Al₂B₅N₇ (space group Cm, #8), Cd_{Al}, 1 out of 6; rVV10; calculated maximum gap around the Fermi energy 2.001 eV; calculated energy separation between the highest filled and lowest empty states 0.123 eV
Ag₂F₆V (space group P2₁/c, #14); r2SCAN+U; saturation magnetization 0.095 T
Sc₂Zr₃ (space group R3̄m, #166); DFT-r2SCAN; shear modulus G 27.9 GPa; Young's modulus E 74.1 GPa; Poisson's ratio (μ) 0.33; calculated density 5.08 g/cc; K 71.4 GPa; universal anisotropy factor AU 2.2
Sr2AgAl (space group P4/mmm); MACE-MPA-0 (machine-learned potential); enthalpy of formation -0.2 eV per atom
CrO₃W (space group P2₁/c, #14); r2SCAN+U shifted to the HSE06 gap; calculated E_onset − Eg 0.08 eV; lowest photon energy with direct absorption coefficient α_dir ≥ 10 μm⁻¹ 1.96 eV; direct contribution to the absorption coefficient at 589 nm 7.9 per μm; maximum theoretical PV efficiency for a 0.5-micrometer-thick absorber (direct absorption only) 29.2 %
NbVIr2 (space group P4/mmm); DFT-r2SCAN; enthalpy of formation -0.6 eV per atom
C₄Nb₃OZr₂ (space group R3̄m, #166); DFT-r2SCAN; r2SCAN logarithmically averaged phonon energy ħω_log 25.1 meV; λL (clean limit, r2SCAN) 51 nm; r2SCAN superconducting coherence length in the clean limit 24 nm; relative spread of the superconducting gap Δk across the Fermi surface in r2SCAN 27 %; r2SCAN-calculated λ × mean-squared phonon energy 1282 meV²
CuTaO3 (space group R-3); r2SCAN+SOC (remark: The undoped crystal's own electrons and holes change the coefficient by 10 μV/K or more up to 10¹⁸ per cm³ at 900 K, and the second set's often at heavier doping and lower temperature too. Those values hang on the gap, and on giving electrons and holes the same relaxation time. r2SCAN usually makes a gap too narrow. HSE06 gives these bands a gap of 2.93 eV; The holes are so heavy that they may hop rather than move in bands, which the calculation assumes); Seebeck coefficient S (undoped, DOS scattering, 900 K) -867 μV/K